First-principles data

PBEsol run on AgPdH3 (space group P6_3/mmc, No. 194) finished: unit cell volume = 93.59 Å³, number of atoms in the cell = 10, volume per atom = 9.359 Å³
HSE06 run on Pt2Ni2Ru3Rh (space group I4mm, No. 107) finished: unit cell volume (Z = 2) = 209.6 Å³
r2SCAN run on Ba5Ga5Sn (space group P-6m2, No. 187) finished: unit cell volume (11 atoms) = 342.7 Å³, volume per atom = 31.16 Å³
PET-OMat-S (machine-learned potential) run on V4CoRu3 (space group Im-3m, No. 229) finished: unit cell volume = 212.5 Å³, number of formula units Z = 2
r2SCAN run on Ir2FeGa (space group Fm-3m, No. 225) finished: unit cell volume = 218.9 Å³, number of atoms in the cell = 16, volume per atom = 13.68 Å³
r2SCAN run on Ca2Au4Zn3Ge (space group P-4m2, No. 115) finished: unit cell volume = 201.7 Å³, number of formula units Z = 1
PBE run on Ag5IO6 (space group R-3c) finished: unit cell volume (hexagonal axes) = 1026 Å³, number of atoms in the cell = 72
PET-MAD-S 1.6 (machine-learned potential) run on TiZr2Si2 (space group P4/mbm, No. 127) finished: unit cell volume (Z = 2) = 177.2 Å³
r2SCAN run on AgCr2S4 (space group P2/m) finished: unit cell volume = 129.9 Å³, number of atoms in the cell = 7
r2SCAN run on InGaAlP3 (space group P3m1) finished: unit cell volume = 132.5 Å³, number of formula units Z = 1
RPBE run on D022 NbAl3 (space group I4/mmm) finished: unit cell volume (Z = 2) = 130.4 Å³
r2SCAN run on In4NP2As (space group I-42m, No. 121) finished: unit cell volume = 748.0 Å³, number of formula units Z = 4
PBE run on CsYSe2 (space group P6_3/mmc, No. 194) finished: unit cell volume = 263.2 Å³, number of atoms in the cell = 8
r²SCAN+D4 run on CdPSeTe2 (space group C2/m, No. 12) finished: unit cell volume (20 atoms) = 587.3 Å³, volume per atom = 29.36 Å³
r2SCAN run on Ca2MoN3 (space group C2/c, No. 15) finished: unit cell volume (48 atoms) = 696.0 Å³
PBEsol run on SnC (space group P6_3mc, No. 186) finished: unit cell volume = 191.2 Å³, number of atoms in the cell = 12
PBE run on Rb2Hg3Se4 (space group Ibam, No. 72) finished: unit cell volume (36 atoms) = 1182 Å³, volume per atom = 32.82 Å³
r2SCAN run on Ba2Ag3In (space group Cm, No. 8) finished: unit cell volume (12 atoms) = 350.9 Å³
EAM (force field) run on MoAu6Al (space group P4/mmm) (remark: not the ground state) finished: unit cell volume (Z = 1) = 137.0 Å³
rVV10 run on SrMgAsI (space group R-3m, No. 166) finished: unit cell volume (hexagonal axes) = 774.3 Å³, number of formula units Z = 6, volume per atom = 32.26 Å³
PBE run on TiFe2As (space group I4/mmm, No. 139) finished: unit cell volume = 98.00 Å³, number of atoms in the cell = 8, volume per atom = 12.25 Å³
r2SCAN run on NiB (space group Cmcm, No. 63) finished: unit cell volume = 63.18 Å³, number of formula units Z = 4, volume per atom = 7.897 Å³
PBEsol run on GaVC2 (space group R3m, No. 160) finished: unit cell volume (hexagonal axes) = 145.0 Å³, number of formula units Z = 3, volume per atom = 12.08 Å³
r²SCAN+rVV10 run on C32H30N2O8 (space group P1) finished: unit cell volume (Z = 1) = 681.8 Å³
PBEsol run on TiNbPd4 (space group Cmmm, No. 65) finished: unit cell volume (12 atoms) = 183.2 Å³, volume per atom = 15.27 Å³
PBE run on NaCl-type SnS finished: unit cell volume (Z = 4) = 203.4 Å³
r2SCAN run on U2PdGa3 (space group P6/mmm, No. 191) finished: unit cell volume = 248.6 Å³, number of formula units Z = 2
r2SCAN run on ScNbGe (space group P4/nmm, No. 129) finished: unit cell volume = 113.9 Å³, number of formula units Z = 2
Stillinger-Weber (force field) run on Zn8S4Se3Te (space group Pm, No. 6) finished: unit cell volume = 354.5 Å³, number of formula units Z = 1
HSE06 run on ZrTa2Nb2 (space group C2/m, No. 12) finished: unit cell volume = 188.7 Å³, number of formula units Z = 2, volume per atom = 18.87 Å³
rVV10 run on Sr3Sb2O4Te2 (space group R-3m, No. 166) finished: unit cell volume (hexagonal axes) = 719.2 Å³, number of formula units Z = 3
r2SCAN run on BaHfRuO6 (space group P312, No. 149) finished: unit cell volume (9 atoms) = 141.1 Å³, volume per atom = 15.68 Å³